DFT results

## monoclinic CuS₅Sc₆ (C2/m, #12)
r2SCAN results
unscreened Drude plasma frequency ħω_p: 2.57 eV
smallest principal value of unscreened ħω_p: 2.32 eV
lowest bulk plasmon energy: 12.33 eV
localised surface plasmon Q factor (−ε1/ε2) for 633 nm light: 0.71
solar absorptance αs (opaque): 45 %
T_lum (film thickness 10 nm): 50 %

## hexagonal CoSnTh (P6̄2m, #189)
r2SCAN results
ρλ product along the least favorable axis: 79.6 ×10⁻¹⁶ Ω m²

## orthorhombic CoCuF₆Rb₂ (Cmmm, #65)
r²SCAN+U results
CBM effective mass: 6.60 m_e

## cubic BaHfO₆SnSr (F4̄3m, #216), negative charge carriers (e⁻)
r²SCAN with spin–orbit coupling results
thermoelectric power at 600 K and a carrier density of 1e+18 cm⁻³: -458 uV/K
thermoelectric power at 600 K and a carrier density of 1e+19 cm⁻³: -265 uV/K
thermoelectric power at 600 K and a carrier density of 1e+20 cm⁻³: -110 uV/K